DFT results

According to r²SCAN+U, trigonal CoPt2O6 [P-31m, no. 162] has a solar absorptance of an opaque sample of 71 %, a fraction of daylight transmitted by a 10-nm-thick film of 72 %, a hyperbolic window width of 0.00 eV and an avg. Im ε_inter for λ from 800 to 2500 nm of 10. At the r²SCAN level, monoclinic magnesium niobate [P21/c, no. 14] shows an E − E(Pbcn) of 80.73 meV per atom. According to r²SCAN, monoclinic K3Ca2IrO6 [C2/m, no. 12] has a distance between the nearest iridium and oxygen atoms of 1.96 Å, a distance between the nearest calcium and oxygen atoms of 2.33 Å and a distance between the nearest potassium and oxygen atoms of 2.63 Å. According to r²SCAN, rhombohedral Pd2AgB [R3m, no. 160] has an electronic DOS at the Fermi energy of 0.22 per eV per atom.